Calculated properties

Q: What does DFT (PBEsol) give for LaZn$_2$P$_2$ (I4/mmm)?
A: The room-temperature resistivity is 34.3 μΩ·cm.